Calculated properties

Formula	Symmetry	Method	Result
CuCs₂SbSe₄	Fddd, #70	r2SCAN	unit cell volume (64 atoms) 2297 Å³; volume per atom 35.89 Å³
alpha-quartz silicon dioxide	P3₁21, #152	rigid-ion Morse (force field)	unit-cell volume 114.1 Å³; number of formula units Z 3; volume per atom 12.68 Å³
Ni₂La₃BaO₈	Amm2, #38	PBE+U	unit cell volume 388.6 Å³; number of atoms in the cell 28
Ru2W2CN	I-4m2	PBEsol	unit cell volume 141.2 Å³; number of atoms in the cell 12; volume per atom 11.76 Å³
LaScPt2Zn	I-4m2	rMS-RPBEl	unit cell volume 208.6 Å³; number of formula units Z 2
TiGe₈As₇Te₂₀	P1, #1	r2SCAN+rVV10	unit cell volume (Z = 1) 991.4 Å³
IrHfSi₂	Pmma, #51	PBE	cell volume 128.5 Å³; number of formula units Z 2; volume per atom 16.06 Å³
Nb₂KN₃	R-3m, #166	r2SCAN	unit cell volume (hexagonal axes) 224.6 Å³; number of formula units Z 3
AlIn₂P₂As	Cm, #8	r2SCAN-L	cell volume V 296.0 Å³; number of atoms in the cell 12
Nb4CoGe3	I4/mcm	r2SCAN	unit cell volume 502.7 Å³; number of atoms in the cell 32
lithium nitride (Li₃N)	Fm-3m, #225	r2SCAN	conventional cell volume 122.2 Å³; number of formula units Z 4; volume per atom 7.640 Å³
Sn₂OIF	P2₁/c, #14	r2SCAN	cell volume V 519.6 Å³; number of formula units Z 4
KLaTi2O6	Amm2	MACE-MPA-0 (machine-learned potential)	unit cell volume 245.5 Å³; number of atoms in the cell 20
Pd₂ZrHfGe₄	P4mm, #99	HSE06	cell volume V 136.6 Å³; number of formula units Z 1; volume per atom 17.08 Å³
Zr3PtSe8	P-3m1	HSE06+D3(BJ)	unit cell volume 272.3 Å³; number of formula units Z 1
Al₃CoRu₂	Pmmm, #47	PET-OMat-S (machine-learned potential)	volume of the unit cell 155.9 Å³; number of atoms in the cell 12; volume per atom 12.99 Å³
WHfO4	P-6m2	PBE+D3(BJ)	conventional cell volume 74.32 Å³; number of formula units Z 1; volume per atom 12.39 Å³
BaCd2F6	Immm	r2SCAN	unit cell volume (Z = 2) 271.8 Å³
Ni₄SrKAs₄	Cmmm, #65	r2SCAN+rVV10	unit-cell volume 369.6 Å³; number of atoms in the cell 20
BeGaPSe	R3m	HSE06+D3	conventional cell volume (hexagonal axes, 12 atoms) 219.0 Å³; volume per atom 18.25 Å³
Al₄Au₃PdCa₄Ge₄	R3m, #160	PBEsol	cell volume V (hexagonal axes, 48 atoms) 1009 Å³
KCO₂H	Cmcm, #63	SevenNet-0 (machine-learned potential)	cell volume (Z = 4) 291.6 Å³
anhydrous copper nitroprusside (CuFeON₆C₅)	-	r2SCAN	unit cell volume 548.0 Å³; number of formula units Z 2
Li₂Mo₂O₁₁Se₂	Pmn2₁, #31	LDA	conventional cell volume (204 atoms) 2493 Å³
Cu₃FeTi₈	P4/mmm, #123	r2SCAN	cell volume (Z = 1) 179.2 Å³; volume per atom 14.93 Å³
rhombohedral antimony(III) selenide	R-3m, #166	r2SCAN+D4	unit cell volume (hexagonal axes) 410.7 Å³; number of atoms in the cell 15
WKO₃	P6₃/mmc, #194	r2SCAN	conventional cell volume 388.8 Å³; number of atoms in the cell 30; volume per atom 12.96 Å³
calcium chloride (CaCl₂)	Fm-3m, #225	PBE	unit cell volume (Z = 4) 306.0 Å³; volume per atom 25.50 Å³
Mg4PdZn2	R-3m	HSE06	conventional cell volume (hexagonal axes, Z = 3) 395.4 Å³
Ir₂MgO₆	C2/m, #12	r2SCAN	unit cell volume 199.6 Å³; number of formula units Z 2
TiCuZnAl	F-43m	AM05	unit-cell volume 222.2 Å³; number of atoms in the cell 16
wurtzite GeSi	-	r2SCAN	unit-cell volume 85.20 Å³; number of formula units Z 2